Task: estimate the r²SCAN result for a-FeCuB (atomic ratio Fe:Cu:B = 72:5:23) (remark: a learned potential made the glass).
Answer: vibrational entropy at 300 K 2.92 k_B per atom and zero-point energy 50.5 meV/atom

Task: estimate the PBEsol+DMFT result for RhAg<sub>3</sub>Pd<sub>2</sub> (P4/mmm, No. 123).
Answer: electronic heat capacity coefficient γ 22.656 mJ/(mol K²)

Task: estimate the r²SCAN result for Pd5Pt2Cu5 (C2/m).
Answer: energy above hull 36 meV/atom, cohesive energy 4.37 eV/atom, states at Fermi level 0.73 per eV per atom, unenhanced Sommerfeld coefficient 20.6 mJ/(mol K²), density 12.55 g/cm³ and formation energy with spin-orbit coupling -0.090 eV/atom

Q: What does r²SCAN give for Fe<sub>4</sub>Rh<sub>5</sub>In (P4/mmm, No. 123)?
A: The energy above hull is 3 meV/atom, the cohesive energy is 5.11 eV/atom, the states at Fermi level is 0.53 per eV per atom, the unenhanced Sommerfeld coefficient is 12.6 mJ/(mol K²) and the density is 10.07 g/cm³.

Task: estimate the a learned potential, harmonic, at constant volume, without any electrons' part, on a structure that the potential relaxed and DFT didn't result for Fe<sub>3</sub>Ni<sub>2</sub> (P4/mmm, No. 123).
Answer: harmonic heat capacity at 298 K by a learned potential 114.5 J/(mol K)

Task: estimate the r²SCAN result for wurtzite BeO (P63mc).
Answer: vibrational entropy (50 K) 0.0 J/(mol K), vibrational entropy (100 K) 0.8 J/(mol K), vibrational entropy (200 K) 5.8 J/(mol K), vibrational entropy (298 K) 13.4 J/(mol K), vibrational entropy (600 K) 37.2 J/(mol K) and vibrational entropy (1000 K) 59.6 J/(mol K)
Experimentally, it has a standard entropy of 13.77 J/(mol K) (alpha, 298.15 K).

Task: estimate the r²SCAN result for Mn<sub>4</sub>Pd<sub>5</sub>Cu (Pmmm, No. 47).
Answer: energy above hull 0.0 meV/atom, cohesive energy 4.21 eV/atom, states at Fermi level 0.17 per eV per atom, unenhanced Sommerfeld coefficient 4.0 mJ/(mol K²) and density 9.38 g/cm³

Task: estimate the PBEsol+DMFT result for HfV<sub>4</sub>Se<sub>10</sub> (P-3m1, No. 164).
Answer: electronic heat capacity coefficient γ 74.67 mJ/(mol K²)